Q: What does r2SCAN meta-GGA give for Cm4NiRh3 (Pmm2)?
A: The ⟨q$_{Bader}$⟩(Cm) is 1.17 e, the ⟨q$_{Bader}$⟩(Ni) is -0.91 e and the ⟨q$_{Bader}$⟩(Rh) is -1.26 e.

Q: What does r2SCAN meta-GGA give for Sc$_2$W$_3$Si$_4$ (P2$_1$/c)?
A: The atomic volume is 15.5 Å^3/atom.

Task: estimate the AMSET without the carriers' screening of phonons (r2SCAN's bands fitted to HSE06's, with spin-orbit coupling) result for KSnSb (P6$_3$mc) (temperature: 600, bands: hse06, carriers: electrons, doping: 19).
Answer: AMSET-predicted Seebeck coefficient α at 600 K for 10¹⁹ cm⁻³ electron doping -380 μV/K, n-type PF_max at 600 K calculated with AMSET 44.7 μW/(cm K²), AMSET power factor at 600 K and optimal electron doping along the most favourable axis 54.1 μW/(cm K²) and thermoelectric power factor (PF) anisotropy ratio, best/worst axis, with electron doping optimised for the best axis (AMSET, T = 600 K) 2.1

Q: What does r2SCAN+rVV10 give for EuBi10HfGe12Te36 (C2) (remark: the magnetic order is undecided)?
A: The maximum local moment m$_{max}$ is 6.83 μB, the saturation magnetic polarisation J$_s$ is 0.04 T and the E(lowest non-FM order) − E(FM) is 0.0 meV per magnetic atom.